Computed values

Calculations on ruthenium rhodium aluminum silicide (RuRhAlSi) (F-43m, no. 216) with r2SCAN yield a unscreened plasma energy of free electrons of 4.10 eV, a lowest plasmon of 23.45 eV, a sunlight absorbed by an opaque piece of 51 %, a daylight through a 10 nm film of 31 % and a mean interband ε2 from 800 to 2500 nm of 21. Calculations on a P-site vacancy in strontium calcium phosphide (Sr2CaP2) (Ibam, no. 72) with r2SCAN+rVV10 with HSE06 band edges yield a unpaired electrons (charge +2) of 1, a unpaired electrons (charge +1) of 0.00 and a unpaired electrons (charge 0) of 1. Calculations on Ta0.59Al0.28Bi0.13O2.09 glass with r2SCAN+rVV10 (remark: a learned potential made the glass) yield a mean Born charge (Al) of 3.17 e, a mean Born charge (Bi) of 4.23 e, a mean Born charge (O) of -2.32 e and a mean Born charge (Ta) of 5.78 e. Calculations on Ta0.53Si0.25Hf0.22O2.27 glass with r2SCAN+rVV10 (remark: a learned potential made the glass) yield a density of 6.555 g/cm³, a Young's modulus of 95.972 GPa, a mean coordination of the cations of 5.271, a mean bond length of 1.921 Å and a formation energy of -3.132 eV/atom. Calculations on potassium radium tantalum sulfide (KRaTaS4) (P21/m, no. 11) with r2SCAN+rVV10 yield an electron density of states mass of 1.6 m_e, an effective density of conduction states at 300 K of 5.1e+19 per cm³, a distance to the next conduction band of 0.32 eV, a hole mass of 1.6 m_e, a hole density of states mass of 3.8 m_e and an effective density of valence states at 300 K of 1.9e+20 per cm³. Calculations on LuScRuAu (P4/nmm) with PBEsol yield a formation energy of -0.70 eV per atom. With r2SCAN, we obtain for ordered Sc2Sn0.5Si0.5C (P-6m2, no. 187) a volume of 17.3 Å³ per atom. Calculations on S on O's site next to Sn on Si's site in alpha-quartz SiO2 (P3221) with HSE06 yield a net spin moment (charge +1) of 1 μB and a net spin moment (charge 0) of 0 μB.